Calculated properties

- P6_3/mmc V2AlC(0001) on a P6_3/mmc Ti2AlN(0001) substrate: r²SCAN+rVV10 work of separation 5.60 J/m², shortest distance across 2.88 Å, contact potential -0.0819 eV
- CuO in Pbcm: r²SCAN+U magnetic moment 0.00 μB per atom
- Ir2NbSb2Sc in Pmn2_1: HSE06+SOC undoped carriers of each sign (600 K) 6.9e+15 per cm³, undoped carriers of each sign (900 K) 3e+17 per cm³
- MoNbNi6 in Pmm2: DFT (r2SCAN) (remark: metallic, and in good metals electrons carry most of the heat) electronic thermal conductivity by Wiedemann Franz at 300 K 26 W/(m K), bulk over shear modulus 2.66, longitudinal sound speed 6.18 km/s, transverse sound speed 3.09 km/s, mean sound speed 3.47 km/s, Debye temperature 454 K, minimum lattice thermal conductivity 1.3 W/(m K)
- Pb4GeTeS4 in R3m: hybrid DFT (HSE06) computed band gap 0.88 eV
- Ni8ZnSi2 in C2/m: DFT (r2SCAN) reflectance (450 nm) 50 %, reflectance (550 nm) 57 %, reflectance (633 nm) 62 %, reflectance (650 nm) 63 %
- Zn2P2Se6 in R-3: r²SCAN+SOC undoped Seebeck coefficient (a, 900 K) -517 μV/K, undoped Seebeck coefficient (c, 900 K) -928 μV/K
- CuO6SbTi2 in P31m: r²SCAN+rVV10 magnetic moment 0.00 μB per atom
- TiW on a SiO2 substrate: r²SCAN with HSE06 band edges (remark: a learned potential made the glass; doubtful) hole barrier 5.502 eV
- Pm-3m SrZrO3(110) on R-3c GaF3(10-14): r²SCAN+rVV10 with HSE06 band edges valence offset (film less substrate) 3.60 eV, conduction offset (film less substrate) 0.69 eV
- Mg2Te3Zn in Cc, holes: HSE06+SOC highest power factor over relaxation time (300 K) 7.4 ×10¹⁰ W/(m K² s), highest power factor over relaxation time (600 K) 20 ×10¹⁰ W/(m K² s), highest power factor over relaxation time (900 K) 33 ×10¹⁰ W/(m K² s)
- tetragonal YC2 in I4/mmm, neutral C vacancy, C-rich: DFT (r2SCAN) unrelaxed formation energy 1.59 eV
- CaZrSb2 in R3m: r²SCAN+rVV10 interband ε2 (3 eV) 11, interband ε2 (5 eV) 9.1
- N6TiZr5 in Cmcm: DFT (r2SCAN) volume 11.7 Å³ per atom
- C26H30N2NiO4P2S4 in P-1: r²SCAN+rVV10 mean Bader charge (S) -0.95 e
- Li2PtSb in F-43m: DFT (r2SCAN) electrons per atom (filled shells, Pt 5d) 9.3, band centre from the Fermi level (filled shells, Pt 5d) -3.29 eV, electrons per atom (filled shells, Sb 5s) 1.6, band centre from the Fermi level (filled shells, Sb 5s) -10.20 eV, electrons per atom (filled shells, Sb 5p) 4.0, band centre from the Fermi level (filled shells, Sb 5p) -3.67 eV